Calculated properties

crystal	symmetry	system	functional	remark	result	experimental value
SrAg2GeSeS3	P1	holes	HSE06+SOC	-	S at carrier concentration 1e+18 cm⁻³ and T = 300 K 386 μV/K; S at carrier concentration 1e+19 cm⁻³ and T = 300 K 197 μV/K; S at carrier concentration 1e+20 cm⁻³ and T = 300 K 62 μV/K	-
Ba7H12Br2	P-6, no. 174	-	r2SCAN meta-GGA	-	bulk-to-shear modulus ratio 1.58; v_l 3.65 km/s; sound velocity v_T (shear mode) 2.14 km/s; average sound velocity 2.37 km/s; θ_D 258 K; lower limit of lattice thermal conductivity 0.59 W/mK	-
LuBrI2	P21/m, no. 11	+1.5% isotropic strain within the (010) plane	mTASK	-	calculated minimum direct band gap 4.131 eV	-
BePbSn2Te4	P2/m, no. 10	-	PET-OMAD-S (machine-learned potential)	-	average volume per atom 28.3 A^3/atom	-
Ti2Mo2CN	Imm2, no. 44	-	r2SCAN meta-GGA	-	density of states N(E) averaged over approximately E_F ± 0.2 eV 0.746 states/eV per atom	-
Sr2PbTiO6	P21/c	-	r2SCAN meta-GGA	-	2p-projected electron count per O site in the occupied bands 5.1; DOS-weighted average of E − E_VBM over occupied O 2p states -1.59 eV	-
MnVAsO6	P-31c, no. 163	-	r²SCAN+U	-	in-plane (ab) hole effective mass 1.4 m0; hole effective mass along the c axis 1.1 m0	-
Mg5PdAg4	P4/mmm, no. 123	-	r2SCAN meta-GGA	-	average volume per atom 17.5 A^3/atom	-
AgCu2PS4	Pmn21	-	HSE06 hybrid DFT	-	calculated energy band gap 2.44 eV	-
TiPt2S2Se4	P3m1, no. 156	P = 1 GPa	GFN1-xTB (tight binding)	doubtful: it relaxed to a cell whose proportions differ from the given one's by over 8%	lowest ω_opt(Γ) (< 0 if imaginary) -49.28 1/cm	-
SrAg2SnSe3S	P1, no. 1	-	r²SCAN+rVV10 and r²SCAN	-	k²_max (thickness-shear mode) 3.6 %; maximum effective transverse piezoelectric stress constant of a clamped thin film 0.44 C/m²; maximum harvesting FOM (e_31,f)²/(ε_0ε_r) 1.2 GPa	-
AlSiO3	P-31m, no. 162	-	r2SCAN meta-GGA	-	static ε_r 6.7	-
Sr4PSe2Br	P2/m, no. 10	-	r²SCAN+SOC	-	r2SCAN band gap with spin-orbit coupling 1.12 eV	-
emplectite (CuBiS2)	-	uniaxially strained by -1.6% along [001]	PET-OMat-S+D3(BJ) (machine-learned potential)	-	energy difference ΔE with respect to the unstrained lattice 0.948 meV/atom; applied uniaxial stress (σ > 0 for tension) -0.903 GPa	-
Y3Si5ON9	Pbcm, no. 57	-	r2SCAN meta-GGA	-	elastic stiffness constant C11 324 GPa; elastic stiffness constant C12 91.1 GPa; elastic stiffness constant C13 107 GPa; elastic stiffness constant C22 370 GPa; elastic stiffness constant C23 117 GPa; elastic stiffness constant C33 344 GPa	-
SrMg5P4	P-3m1	-	r2SCAN meta-GGA	-	minimum magnesium–phosphorus bond distance d_min 2.55 Å; minimum strontium–phosphorus bond distance d_min 3.12 Å	-
AlAsSiSe	P3m1, no. 156	+2% [11-20] uniaxial strain, lateral dimensions fixed	HSE06+D3	-	lowest ω_opt(Γ) (< 0 if imaginary) 68.87 1/cm	-
Ta3Cu2	I4/mmm, no. 139	constrained to the V3Cu2 lattice	r2SCAN meta-GGA	without LO-TO splitting	maximum zone-center phonon frequency (no LO-TO splitting) 295 1/cm	-
Al2BAs3	Imm2	+1% biaxial strain in the (100) plane	HSE03	-	calculated energy band gap 1.23 eV	-
Rb2Li2SiO4	P-1	at 300 K	r2SCAN meta-GGA	-	lattice thermal conductivity 1.3 W/mK; lattice thermal conductivity κ_pure of isotopically pure material 1.3 W/mK; κ_ph with boundary scattering for 100 nm grains 1.1 W/mK; phonon thermal diffusivity D_ph 0.62 mm²/s; C_V 2.16 MJ/(m³ K); mode-heat-capacity-weighted average anharmonic linewidth as a percentage of frequency 3.9	-
La2CuN	Cmcm	-	r2SCAN meta-GGA	-	K_0 74 GPa	-
cubic VO	-	-	r²SCAN+rVV10	-	heat of formation -2.28 eV atom⁻¹	formation enthalpy -431 kJ/mol (298 K)
NiPd9Pt2	P4/mmm, no. 123	-	r2SCAN meta-GGA	-	heat of formation -0.01 eV atom⁻¹	-
Y6UO12	R-3, no. 148	valence-band holes	r²SCAN+SOC	The holes are so heavy that they may hop rather than move in bands, which the calculation assumes	S at carrier concentration 1e+18 cm⁻³ and T = 900 K 851 μV/K; S at carrier concentration 1e+19 cm⁻³ and T = 900 K 653 μV/K; S at carrier concentration 1e+20 cm⁻³ and T = 900 K 454 μV/K; S at carrier concentration 1e+21 cm⁻³ and T = 900 K 256 μV/K	-